formula; symmetry; method; result
tetragonal NiCoCu10; I4/mmm, tetragonal; PET-OMat-S (machine-learned potential); cell volume V (24 atoms) 279.1 Å³
AlGaPAs; R3m; GFN1-xTB (tight binding); "unit cell volume (hexagonal axes) 266.4 Å³; number of atoms in the cell 12"
tetragonal Cr3Ca4O10; I4/mmm, tetragonal; PBE+U; volume of the unit cell (Z = 2) 393.4 Å³
RbPd2As2; C2/m; r2SCAN+rVV10; "unit cell volume 243.7 Å³; number of atoms in the cell 10"
cubic RhNbSi; F-43m, cubic; r²SCAN; "volume of the conventional unit cell 202.9 Å³; number of atoms in the cell 12"
orthorhombic PdI2O6; Pbca, orthorhombic; r2SCAN+D3; "volume of the unit cell 527.0 Å³; number of atoms in the cell 36"
monoclinic AlIr2YCa; C2, monoclinic; HSE06; "unit cell volume 201.3 Å³; number of atoms in the cell 10; volume per atom 20.13 Å³"
orthorhombic Cu2SrO3; Cmmm, orthorhombic; HSE06; unit-cell volume (Z = 2) 159.7 Å³
CaMgSi; Pnma; HSEsol; "cell volume V 268.6 Å³; number of atoms in the cell 12"
orthorhombic MgRb2Te2; Ibam, orthorhombic; r2SCAN+rVV10; "unit cell volume 805.8 Å³; number of atoms in the cell 20"
monoclinic W3NiB4; Cm, monoclinic; HISS; "volume of the unit cell 157.2 Å³; number of formula units Z 2"
tetragonal Ir2CaSrSi2; P4mm, tetragonal; PET-OMat-S (machine-learned potential); "cell volume V 131.0 Å³; number of formula units Z 1"
tetragonal AuRb3Br2; I4/mmm, tetragonal; r²SCAN; "unit-cell volume 501.1 Å³; number of formula units Z 2"
monoclinic BiAsSe; C2/m, monoclinic; r2SCAN+rVV10; "conventional cell volume 330.4 Å³; number of atoms in the cell 12"
CaI2; R-3m; PBEsol+D3(BJ); cell volume (hexagonal axes, 9 atoms) 331.5 Å³
SnSi4Ge5; Cm; GFN1-xTB (tight binding); "cell volume 478.0 Å³; number of formula units Z 2"
tetragonal ZnPb4Se5; I4/mmm, tetragonal; GFN1-xTB (tight binding); "unit cell volume 510.7 Å³; number of formula units Z 2"
orthorhombic Hf2MgO5; Cmcm, orthorhombic; MACE-MPA-0 (machine-learned potential); "unit-cell volume 434.2 Å³; number of atoms in the cell 32"
orthorhombic FeMnGe; Pnma, orthorhombic; PET-OMat-S (machine-learned potential); "unit-cell volume 159.6 Å³; number of formula units Z 4"
ScBi; P63/mmc; r²SCAN; "unit cell volume 110.6 Å³; number of atoms in the cell 4; volume per atom 27.66 Å³"
CaLuLiS3; C2/m; PET-MAD-S 1.6 (machine-learned potential); "unit cell volume 492.2 Å³; number of formula units Z 4; volume per atom 20.51 Å³"
CoRhSi2; P21; r²SCAN; "unit cell volume 94.32 Å³; number of formula units Z 2"
monoclinic K5H3F2; C2/m, monoclinic; PBEsol+D3; unit cell volume (Z = 2) 400.0 Å³
AlB2-type YB2; -; r²SCAN; "cell volume V (3 atoms) 36.44 Å³; volume per atom 12.15 Å³"
CdCl2-type CdBr2; R-3m, rhombohedral; PET-MAD-S 1.6+D3(BJ) (machine-learned potential); "volume of the unit cell (hexagonal axes) 258.6 Å³; number of formula units Z 3"
monoclinic TcTa7La4Rb4O28; Cm, monoclinic; r2SCANh; "volume of the unit cell 1335 Å³; number of formula units Z 2; volume per atom 15.17 Å³"
tetragonal Zn2CdO3; I-4m2, tetragonal; PET-OMAD-S (machine-learned potential); unit cell volume (Z = 2) 157.2 Å³
rhombohedral Ga2In2STe3; R3m, rhombohedral; PBEsol; "cell volume (hexagonal axes) 600.4 Å³; number of formula units Z 3"
orthorhombic Mo4Ti3Ta; Pmm2, orthorhombic; r²SCAN; "unit cell volume 131.5 Å³; number of atoms in the cell 8"
orthorhombic ZnNiSi; Pmmm, orthorhombic; PBEsol; "volume of the conventional unit cell 41.14 Å³; number of formula units Z 1"
monoclinic Pt2Ta2S6TeSe; Cm, monoclinic; PET-OMAD-S (machine-learned potential); conventional cell volume (24 atoms) 477.2 Å³
cubic PbSr3O5; P-43m, cubic; r²SCAN; cell volume V (9 atoms) 168.7 Å³